r2SCAN predicts that MnRh$_3$Zn$_3$ (space group #166) has an energy above hull of 66 meV/atom, a cohesive energy of 3.81 eV/atom, a states at Fermi level of 0.35 per eV per atom, an unenhanced Sommerfeld coefficient of 5.81 mJ/(mol K²) and a density of 8.92 g/cm³.
r2SCAN predicts that K$_5$Pb$_{24}$ (space group #217) has an energy above hull of 0.0 meV/atom, a cohesive energy of 2.64 eV/atom, a states at Fermi level of 0.21 per eV per atom, an unenhanced Sommerfeld coefficient of 14.5 mJ/(mol K²), a density of 8.89 g/cm³ and a formation energy with spin-orbit coupling of -0.182 eV/atom.
r2SCAN predicts that Mg3Rh4Ga (space group P4/mmm) has an energy above hull of 1 meV/atom, a cohesive energy of 4.32 eV/atom, a states at Fermi level of 0.38 per eV per atom, an unenhanced Sommerfeld coefficient of 7.12 mJ/(mol K²) and a density of 8.04 g/cm³.
PET-OMAD-S (machine-learned potential) gives BaMg$_2$SbBi (space group #156) a lowest optical phonon at the zone centre (negative if imaginary) of 59.10 cm⁻¹, a mean linear thermal expansion coefficient at 300 K of 14.52 10⁻⁶/K, a thermal expansion coefficient across the c axis at 300 K of 9.067 10⁻⁶/K, a thermal expansion coefficient along the c axis at 300 K of 25.42 10⁻⁶/K, a mean Grüneisen parameter at 300 K of 1.255 and a heat capacity at constant pressure at 300 K of 122.00 J/(mol K).
r2SCAN gives YPt$_2$Ag (space group #139) an energy above hull of 96 meV/atom, a cohesive energy of 5.40 eV/atom, a states at Fermi level of 0.28 per eV per atom, an unenhanced Sommerfeld coefficient of 2.68 mJ/(mol K²), a density of 13.45 g/cm³ and a formation energy with spin-orbit coupling of -0.778 eV/atom.
r2SCAN gives Sc$_7$Ni$_3$ (space group #186) an energy above hull of 44 meV/atom, a cohesive energy of 4.48 eV/atom, a states at Fermi level of 1.29 per eV per atom, an unenhanced Sommerfeld coefficient of 30.4 mJ/(mol K²) and a density of 4.09 g/cm³.
r2SCAN gives MnCuAu$_{14}$ (space group #38) an energy above hull of 33 meV/atom, a cohesive energy of 3.48 eV/atom, a states at Fermi level of 0.30 per eV per atom, an unenhanced Sommerfeld coefficient of 11.2 mJ/(mol K²), a density of 17.43 g/cm³ and a formation energy with spin-orbit coupling of -0.042 eV/atom.
r2SCAN+rVV10 gives amorphous Sb10Se69Te21 (remark: a learned potential made the glass) a vibrational entropy at 300 K of 5.60 k_B per atom and a zero-point energy of 21.4 meV/atom.
PBEsol+DMFT predicts that MoIr$_2$Al(1 1 0) surface (space group #123) (4.0 Å thick layer) has an electronic heat capacity coefficient γ of 11.332 mJ/(mol K²).
r2SCAN gives La$_2$YNi (space group #63) an energy above hull of 67 meV/atom, a cohesive energy of 4.28 eV/atom, a states at Fermi level of 0.88 per eV per atom, an unenhanced Sommerfeld coefficient of 8.32 mJ/(mol K²) and a density of 6.14 g/cm³.
r2SCAN predicts that HfTiB4 (space group P6/mmm) has a lowest optical phonon at the zone centre (negative if imaginary) of 224.1 cm⁻¹, a mean linear thermal expansion coefficient at 300 K of 4.837 10⁻⁶/K, a thermal expansion coefficient across the c axis at 300 K of 3.903 10⁻⁶/K, a thermal expansion coefficient along the c axis at 300 K of 6.705 10⁻⁶/K, a mean Grüneisen parameter at 300 K of 1.352 and a heat capacity at constant pressure at 300 K of 92.64 J/(mol K).
PBEsol+DMFT predicts that L12 TiCo$_3$ (space group #221) has an electronic heat capacity coefficient γ of 22.636 mJ/(mol K²).
r2SCAN gives PdZn5 (space group P-62m) an energy above hull of 23 meV/atom, a cohesive energy of 2.16 eV/atom, a states at Fermi level of 0.25 per eV per atom, an unenhanced Sommerfeld coefficient of 3.54 mJ/(mol K²) and a density of 8.62 g/cm³.
r2SCAN gives La$_2$YMg$_2$ (space group #65) an energy above hull of 69 meV/atom, a cohesive energy of 3.11 eV/atom, a states at Fermi level of 0.84 per eV per atom, an unenhanced Sommerfeld coefficient of 9.90 mJ/(mol K²) and a density of 4.49 g/cm³.
PBEsol+DMFT predicts that vanadium(IV) carbide (VC) (space group #63) has an electronic heat capacity coefficient γ of 2.862 mJ/(mol K²). Measurements on VC (Fm-3m) find a Sommerfeld coefficient of 3.14 mJ/(mol K²) (nearly stoichiometric composition).
r2SCAN gives AgZnIn (space group #129) an energy above hull of 60 meV/atom, a cohesive energy of 2.24 eV/atom, a states at Fermi level of 0.23 per eV per atom, an unenhanced Sommerfeld coefficient of 1.65 mJ/(mol K²) and a density of 8.32 g/cm³.
PBEsol+DMFT predicts that ZrV$_5$N$_6$ (space group #164) has an electronic heat capacity coefficient γ of 33.54 mJ/(mol K²).
r2SCAN+rVV10 gives non-crystalline Si$_{0.126}$C$_{0.874}$:H (13 at.% H, 2.675 g/cm3) (remark: a learned potential made the glass) a vibrational entropy at 300 K of 0.710 k_B per atom and a zero-point energy of 172 meV/atom.
a learned potential, harmonic, at constant volume, without any electrons' part, on a structure that the potential relaxed and DFT didn't predicts that arsenic anhydride (As2O5) (space group #15) has a harmonic heat capacity at 298 K by a learned potential of 115.5 J/(mol K). Experimentally, As2O5 (orthorhombic, P212121) has a heat capacity of 116.5 J/(mol K) (298.15 K).
r2SCAN gives Mg$_5$NiZn$_4$ (space group #123) an energy above hull of 95 meV/atom, a cohesive energy of 1.99 eV/atom, a states at Fermi level of 0.31 per eV per atom, an unenhanced Sommerfeld coefficient of 7.4 mJ/(mol K²) and a density of 4.44 g/cm³.
r2SCAN gives YbMn2Ge2 (space group I4/mmm) an energy above hull of 0.0 meV/atom, a cohesive energy of 3.80 eV/atom, a states at Fermi level of 0.48 per eV per atom, an unenhanced Sommerfeld coefficient of 5.70 mJ/(mol K²), a density of 7.81 g/cm³ and a formation energy with spin-orbit coupling of -0.554 eV/atom.
r2SCAN gives Na$_4$Ce$_3$SnS$_8$ (space group #166) an energy above hull of 17 meV/atom, a cohesive energy of 4.47 eV/atom, a states at Fermi level of 0.98 per eV per atom, an unenhanced Sommerfeld coefficient of 37.0 mJ/(mol K²), a density of 3.79 g/cm³ and a formation energy with spin-orbit coupling of -1.777 eV/atom.
PBEsol+DMFT gives Y$_2$NiP (space group #38) an electronic heat capacity coefficient γ of 7.404 mJ/(mol K²).
r2SCAN predicts that TiRh$_3$Al$_2$ (space group #123) has an energy above hull of 65 meV/atom, a cohesive energy of 5.74 eV/atom, a states at Fermi level of 0.64 per eV per atom, an unenhanced Sommerfeld coefficient of 9.00 mJ/(mol K²) and a density of 8.22 g/cm³.
r2SCAN predicts that Sc3MgPd4 (space group R-3m) has an energy above hull of 0.0 meV/atom, a cohesive energy of 4.65 eV/atom, a states at Fermi level of 0.58 per eV per atom, an unenhanced Sommerfeld coefficient of 10.88 mJ/(mol K²) and a density of 6.98 g/cm³.
PBEsol+DMFT gives MoTe3S8 (space group R-3m) an electronic heat capacity coefficient γ of 21.07 mJ/(mol K²).
r2SCAN gives Ca$_4$Ni$_5$P$_5$ (space group #63) an energy above hull of 33 meV/atom, a cohesive energy of 4.43 eV/atom, a states at Fermi level of 0.46 per eV per atom, an unenhanced Sommerfeld coefficient of 15.3 mJ/(mol K²) and a density of 4.45 g/cm³.
r2SCAN gives Fe$_2$SnP (space group #59) an energy above hull of 79 meV/atom, a cohesive energy of 4.16 eV/atom, a states at Fermi level of 0.48 per eV per atom, an unenhanced Sommerfeld coefficient of 4.52 mJ/(mol K²), a density of 7.27 g/cm³ and a formation energy with spin-orbit coupling of -0.165 eV/atom.
r2SCAN predicts that Ti3PdAl4 (space group P4/mmm) has an energy above hull of 19 meV/atom, a cohesive energy of 4.63 eV/atom, a states at Fermi level of 0.62 per eV per atom, an unenhanced Sommerfeld coefficient of 11.60 mJ/(mol K²) and a density of 4.75 g/cm³.
r2SCAN+rVV10 predicts that SrBi$_2$O$_4$ (space group #12) has a vibrational entropy (50 K) of 26.6 J/(mol K), a vibrational entropy (100 K) of 71.4 J/(mol K), a vibrational entropy (200 K) of 144.2 J/(mol K), a vibrational entropy (298 K) of 199.5 J/(mol K), a vibrational entropy (600 K) of 310.1 J/(mol K) and a vibrational entropy (1000 K) of 396.9 J/(mol K). In experiments on SrBi2O4 (C2/m), the standard entropy is 206.1 J/(mol K) (298.15 K, low-temperature heat capacity).
r2SCAN predicts that FeCo$_3$Si$_4$ (space group #146) has an energy above hull of 10 meV/atom, a cohesive energy of 5.12 eV/atom, a states at Fermi level of 0.23 per eV per atom, an unenhanced Sommerfeld coefficient of 4.32 mJ/(mol K²) and a density of 6.71 g/cm³.
r2SCAN+rVV10 predicts that non-crystalline AlSrSiO$_x$ (Al:Sr:Si = 64:27:9) (remark: a learned potential made the glass) has a vibrational entropy at 300 K of 2.07 k_B per atom and a zero-point energy of 82.8 meV/atom.